Calculated properties

optB88-vdW predicts that KGeO6I (P312) has an incompressibility of 57 GPa. PET-MAD-S 1.6 (machine-learned potential) gives HfTa2C (Cmmm) (+3% uniaxial strain along [100], other dimensions held) an E_strain of 12.63 meV atom⁻¹ and a uniaxial stress σ (positive in tension) of 8.168 GPa. r²SCAN gives Ba2V2O7 (P-1) a density of 4.50 g/cc, a formation energy with respect to competing phases of -19 meV atom⁻¹ and an atomization energy per atom of 6.08 eV per atom. r²SCAN predicts that Ag2LaCa3 (Pmc2_1, orthorhombic) has a DOS at EF of 1.02 per eV per atom. r2SCAN + spin-orbit coupling predicts that electrons in GaCaBaF7 (P2/c, monoclinic) has a Seebeck coefficient at 900 K and a carrier concentration of 1e+18 cm⁻³ of -565 μV K⁻¹, a Seebeck coefficient at 900 K and a carrier concentration of 1e+19 cm⁻³ of -367 μV K⁻¹ and a Seebeck coefficient at 900 K and a carrier concentration of 1e+20 cm⁻³ of -177 μV K⁻¹. r²SCAN predicts that ZnAg2SiS4 (Pc, monoclinic) (+1.5% (010) biaxial strain) has a theoretical VBM–CBM gap of 2.15 eV. Experiment gives unstrained ZnAg2SiS4 (Pc) an optical gap of 3.28 eV. HSE predicts that TbNaFr2Br6 (Fm-3m, cubic) (remark: 4f levels left out) has a theoretical VBM–CBM gap of 5.51 eV. r2SCAN+rVV10 predicts that PaI3Br (C2/m, monoclinic) has a mean Bader effective charge QB of Pa of 2.15 e, a mean Bader effective charge QB of I of -0.51 e and a mean Bader effective charge QB of Br of -0.61 e. r2SCAN+U gives MgTiVP3O12 (Cc, monoclinic) an atomic volume of 12.0 Å3/atom. r2SCAN with HSE06 band edges predicts that Sr on In's site in Sr2InTaO6 (C2/m) (in the growth that favours it most) has a defect formation enthalpy with the Fermi energy at midgap of 0.28 eV. r²SCAN gives Tb2SiO4Se (Pbcm) a per-atom electron population of the occupied Se(4p) states of 4.8 and a Se 4p-band center vs. VBM (occupied states) of -1.75 eV. GGA-PBEsol gives RbAlSbH (P3m1) (remark: without LO-TO splitting) a top zone-centre optical mode of 1579 cm-1. r2SCAN+rVV10 predicts that MnCsAs (P4/nmm, tetragonal) has an elastic shear modulus of 19.4 GPa, a Young's modulus (Y) of 46.1 GPa, a Poisson ratio of 0.19, a density of 5.16 g/cc, a K of 23.4 GPa and a universal anisotropic index of 1.2. r2SCAN+rVV10 predicts that a film of FePt(101) (P4/mmm) on Sr3P2O8(0001) (R-3m) (remark: this method failed a lab check: work of separation) has an ideal work of separation (W_sep) of 1.02 J/m². r²SCAN predicts that Sn3Pt12Cr (P4/mmm, tetragonal) has an EFG Vzz (Cr) of -1.15 ×10²¹ V/m², an EFG asymmetry (Cr) of 0.00, a Cr quadrupolar coupling magnitude of 4.16 MHz and a highest zero-field quadrupole resonance frequency of the Cr nuclei of 2.08 MHz. HSE06 + spin-orbit coupling predicts that electrons in Al2CaSiO6 (Cc, monoclinic) has a Seebeck coefficient at 300 K and a carrier concentration of 1e+18 cm⁻³ of -385 μV K⁻¹, a Seebeck coefficient at 300 K and a carrier concentration of 1e+19 cm⁻³ of -196 μV K⁻¹ and a Seebeck coefficient at 300 K and a carrier concentration of 1e+20 cm⁻³ of -60 μV K⁻¹. r²SCAN gives TlCuFe2Se2S2 (C2/m) an atomic volume of 22.5 Å3/atom. r2SCAN + spin-orbit coupling predicts that holes in Ag2YSbS4 (P2/m, monoclinic) (remark: The undoped crystal's own electrons and holes change the coefficient by 10 μV/K or more up to 10¹⁸ per cm³ at 600 K and up to 10¹⁹ at 900 K, and the second set's often at heavier doping and lower temperature too. Those values hang on the gap, and on giving electrons and holes the same relaxation time. r2SCAN usually makes a gap too narrow. HSE06 gives these bands a gap of 0.79 eV) has a Seebeck coefficient at 600 K and a carrier concentration of 1e+18 cm⁻³ of 471 μV K⁻¹, a Seebeck coefficient at 600 K and a carrier concentration of 1e+19 cm⁻³ of 357 μV K⁻¹, a Seebeck coefficient at 600 K and a carrier concentration of 1e+20 cm⁻³ of 208 μV K⁻¹ and a Seebeck coefficient at 600 K and a carrier concentration of 1e+21 cm⁻³ of 82 μV K⁻¹. r²SCAN gives Sn2Sb2O5 (C222_1, orthorhombic) a magnetic moment of 0.00 μB/atom. r2SCAN+rVV10 with HSE06 band edges predicts that a LaCu2(10-11) (P6/mmm) contact on AlGaN2(110) (Pmc2_1) [wurtzite (10-10)], lattice match 2 (remark: this method failed a lab check: a barrier's change between two metals on one substrate) has a barrier height ΦBn of 1.97 eV and a barrier height ΦBp of 2.42 eV. PBEsol+DMFT at 600 K with a fixed double counting predicts that FeMn2Si (F-43m, cubic) has a spectral weight on magnetic ions normalised to the total at the poorer edge of the DMFT energy gap, assigned 0 if there is no gap or a broad band sets it of 0.00 %. r2SCAN-L gives W substituting for Mo (site 1 of 2) in TaMo3Se6Te2 (P-6m2) (1 in 12) (remark: doubtful: the cells may differ in a second way, such as a distortion that only some of them made, so their differences needn't come from the stated change) a mean density of states in a window of roughly ±0.4 eV centred on EF of 0.224 states/eV per atom. r2SCAN+rVV10 gives C12H12O2 (P2_1/c, monoclinic) a per-atom electron population of the occupied C(2p) states of 2.8, a C 2p-band center vs. VBM (occupied states) of -5.38 eV, a per-atom electron population of the occupied H(1s) states of 0.7, a H 1s-band center vs. VBM (occupied states) of -5.96 eV, a per-atom electron population of the occupied O(2p) states of 4.1 and an O 2p-band center vs. VBM (occupied states) of -5.09 eV. r2SCAN+rVV10 shifted to the HSE06 gap gives ScBi2S4Br (C2/m, monoclinic) a theoretical offset of the absorption onset above the band gap of 0.18 eV, a direct-transition absorption onset at α = 10 × 10⁴ cm⁻¹ of 3.19 eV, a direct-transition absorption coefficient α(589 nm) of 0.00 per μm and an ideal solar conversion efficiency of a 0.5 micron thick PV cell without phonon-assisted absorption of 7.8 %.